* YRh₂Ga₂ (I4/mmm): r2SCAN Y 4d contribution to N(EF) in states per eV per Y atom 0.60, Rh 4d contribution to N(EF) in states per eV per Rh atom 0.30, Ga 4s contribution to N(EF) in states per eV per Ga atom 0.037, Ga 4p contribution to N(EF) in states per eV per Ga atom 0.36
* ZrTaNb₂ (P4/mmm): r2SCAN Zr 4d contribution to N(EF) in states per eV per Zr atom 1.36, Ta 5d contribution to N(EF) in states per eV per Ta atom 0.97, Nb 4d contribution to N(EF) in states per eV per Nb atom 1.49